First-principles data

When Ag4Mg8La [I4/mmm, tetragonal] is calculated with r2SCAN, the average Bader volume of La is 27.8 Å^3, the average Bader volume of Mg is 10.8 Å^3 and the average Bader volume of Ag is 39.5 Å^3.

When Be2HgKF8 [C2/m, monoclinic] is calculated with r2SCAN, the energy above the convex hull is 78 meV atom⁻¹, the atomization energy per atom is 3.97 eV/atom, the theoretical density is 3.95 g cm⁻³ and the ΔEf with SOC is -2.645 eV/atom.

We ran PET-MAD-S 1.6 (machine-learned potential) on GaZnBaSi2 [I-4m2, tetragonal] and found that its G_Hill is 30.37 GPa, its VRH Young's modulus is 77.93 GPa, its C11 is 81.58 GPa, its C12 is 57.02 GPa, its C13 is 43.14 GPa and its C33 is 88.97 GPa.

We ran r²SCAN+rVV10 on ZnInGaSe4 [I-4] (at 300 K) and found that its lattice thermal conductivity κL is 6.3 W/(m K), its isotopically pure κph is 6.4 W/(m K), its lattice thermal conductivity of a polycrystal with 100 nm grains is 3.4 W/(m K), its lattice thermal diffusivity αL is 4.0 mm²/s, its isochoric heat capacity per unit volume is 1.56 MJ/(m³ K) and its specific-heat-weighted anharmonic phonon linewidth in percent of frequency is 0.80.

When the (0001) surface of Zr3Ru4Sb [R-3m] (ending in half a plane of Sb over Ru) is calculated with r2SCAN, the workfunction is 4.4 eV.

We ran r2SCAN on Ta3O7F [Cmmm, orthorhombic] and found that its cell volume per atom is 12 Å^3/atom.

When Hf4CrZn3 [P4/mmm] is calculated with r2SCAN, the maximum ρλ over the transport axes is 63.3 ×10⁻¹⁶ Ω m² and the spin polarisation of the current is -19 %.

We ran HSE06 on scandium sesquitelluride (Sc2Te3) [P-1, triclinic] and found that its calculated bandgap energy is 0.8 eV.

When BaCdSe2O8 [R-3, rhombohedral] is calculated with r2SCAN, the effective mass of holes in the a–b plane is 4.1 mₑ and the hole mass parallel to the c-axis is 15 mₑ.

When Cu3Pd3Ti2 [R32, rhombohedral] is calculated with r2SCAN, the DOS at the Fermi level is 0.49 per eV per atom.

When Y3Ni4In4 [Immm] is calculated with r2SCAN, the distance between the nearest nickel and indium atoms is 2.61 Å and the distance between the nearest yttrium and nickel atoms is 2.91 Å.

When C2H8Co3O10S2 [P21/c] is calculated with r²SCAN+rVV10, the total magnetic moment per atom is 0.0 μ_B/atom.

We ran r²SCAN+U shifted to the HSE06 gap on CaBi2MnO6 [R3] and found that its refractive index at 589 nm (E ⊥ c) is 2.61 and its refractive index for 589 nm light polarised parallel to the c-axis is 2.52.

When ZnBa2As2 [Cmc2_1, orthorhombic] (calculated at 600 K) is calculated with r²SCAN+rVV10, the lattice thermal conductivity along the a axis within a single 100 nm grain is 1.2 W/(m K), the intragrain lattice thermal conductivity along b for a grain size of 100 nm is 0.43 W/(m K) and the intragranular κ_lat along the c axis (grain size 100 nm) is 0.52 W/(m K).

We ran HSE06 + spin-orbit coupling on electrons as charge carriers in Mg4Se3S [R3m, rhombohedral] and found that its thermopower at 300 K for a doping level of 1e+18 cm⁻³ is -303 uV/K, its thermopower at 300 K for a doping level of 1e+19 cm⁻³ is -127 uV/K and its thermopower at 300 K for a doping level of 1e+20 cm⁻³ is -34 uV/K.

We ran r²SCAN+U shifted to the HSE06 gap on CuCo3P4O16 [Pm, monoclinic] and found that its calculated E_onset − Eg is 0.07 eV, its α_direct at λ = 589 nm is 6.8 per μm and its ideal solar cell efficiency for a 0.5 μm thick absorber with direct absorption only is 27.9 %.